Simulation summary

[r²SCAN] Ta₂ZnO₆ (#44) (remark: without LO-TO splitting): highest-frequency Γ mode without LO–TO splitting = 936 cm⁻¹
[GGA-PBEsol] Zn₂HgSe₃(010) surface (#9), 6.2 Å thick film: surface formation energy = 0.33 J/m^2
[r²SCAN+rVV10] Pa₂SeBr₈ (#12): electron effective mass me* along the a direction = 6.1 mₑ, electron effective mass along the b axis = 12 mₑ
[r²SCAN + SOC] MgLa₂O₂Se₂ (#115): valence-band spin-splitting energy = 1 meV, spin-splitting parameter α of the valence band = 0.08 eV Å, energy separation of the spin-split conduction bands = 0.00 meV
[HSE06 + SOC] AlBa₂H₇ (#15), holes: thermopower S with 1e+18 carriers/cm³ at room temperature = 629 μV K⁻¹, thermopower S with 1e+19 carriers/cm³ at room temperature = 432 μV K⁻¹, thermopower S with 1e+20 carriers/cm³ at room temperature = 245 μV K⁻¹, thermopower S with 1e+21 carriers/cm³ at room temperature = 95 μV K⁻¹
[r²SCAN+rVV10] In₂V₃HfC₂(112̄0) surface (#156), 7.6 Å thick film: work function φ = 3.74 eV
[r²SCAN] GaNi₂Ca₂C (#71): Drude plasma energy ħΩ_p = 3.82 eV, Fermi velocity vF (rms) = 4.90 ×10⁵ m/s, product of electrical resistivity ρ and carrier mean free path λ = 18.0 ×10⁻¹⁶ Ω m², ωp,min = 1.94 eV, max. plasma freq. = 4.69 eV, resistivity scaling figure of merit ρλ for the best axis = 10.9 ×10⁻¹⁶ Ω m²
[GGA-PBEsol] NbW5Mo (Fmm2): mean atomic volume = 15.9 Å^3/atom
[r²SCAN] RhP (Pnma): ε1 at 633 nm = 12, imaginary part of the dielectric constant at a wavelength of 633 nm = 13
[r²SCAN+U] TiULaO₆ (#163): zz component of the La electric-field-gradient tensor in its principal axis system = -1.88 ×10²¹ V/m², EFG asymmetry parameter η at the La site = 0.00, La quadrupolar coupling constant CQ (absolute value) = 9.38 MHz, frequency of the uppermost La NQR line = 2.01 MHz, zz component of the Ti electric-field-gradient tensor in its principal axis system = 1.05 ×10²¹ V/m², EFG asymmetry parameter η at the Ti site = 0.00
[r²SCAN+rVV10] GeS monolayer supported on TaS₂: unrelaxed interfacial cleavage energy = 0.376 J/m^2, monolayer–substrate separation = 2.966 Å, contact work function = 6.103 eV, vacuum level change (sheet-covered minus bare surface) = -0.725 eV
[HSE] Zn₃MnO₄ (#215): ΔEf = -1.61 eV atom⁻¹